First-principles data

4H-carborundum, Si-vacancy-assisted migration of Si-site P, doubly negative, unpaired electrons: 1 | RPA+ on HSE06's orbitals (remark: The program warned of gap_may_close and lost_moment; this method missed its lab check) | ΔE$_{m}$ for migration in the (0 0 1) plane 3.33 eV